Calculated properties

## Ca6Sn2NF (space group #225)
DFT (r2SCAN) results
effective LO phonon energy ħω_LO: 26 meV

## Y(BH4)3 (space group #226)
DFT (r2SCAN) results
effective LO phonon energy ħω_LO: 61 meV

## Na4MgSi2Se6 (space group #5)
DFT (r2SCAN) results
effective LO phonon energy ħω_LO: 28 meV

## Cu2As4S3Cl2 (space group #11)
r²SCAN+rVV10 and r²SCAN results
effective LO phonon energy ħω_LO: 21 meV

## RbInTe2 (space group #140)
r²SCAN+rVV10 and r²SCAN results
effective LO phonon energy ħω_LO: 18 meV

## orthorhombic YCoO3
r²SCAN+U results
effective LO phonon energy ħω_LO: 64 meV

## BaSrS2 (space group #166)
r²SCAN+rVV10 and r²SCAN results
effective LO phonon energy ħω_LO: 34 meV

## SrNbVO6 (space group #143)
DFT (r2SCAN) results
effective LO phonon energy ħω_LO: 64 meV

## Sr3AsN (space group #74)
r²SCAN+rVV10 and r²SCAN results
effective LO phonon energy ħω_LO: 33 meV

## Ba2CaTe3 (space group P-3m1)
r²SCAN+rVV10 and r²SCAN results
effective LO phonon energy ħω_LO: 20 meV

## NaCd4P3 (space group R-3m)
DFT (r2SCAN) results
effective LO phonon energy ħω_LO: 21 meV

## Mg2P2Se6 (space group R-3)
r²SCAN+rVV10 and r²SCAN results
effective LO phonon energy ħω_LO: 35 meV

## Tl5Se2I (space group #140)
r²SCAN+rVV10 and r²SCAN results
effective LO phonon energy ħω_LO: 14 meV

## Ca3C3Se (space group #187)
DFT (r2SCAN) results
effective LO phonon energy ħω_LO: 38 meV

## Sm2Ti2O5S2 (space group #139)
DFT (r2SCAN) results
effective LO phonon energy ħω_LO: 66 meV

## BeSiSb2 (space group #122)
r²SCAN+rVV10 and r²SCAN results
effective LO phonon energy ħω_LO: 29 meV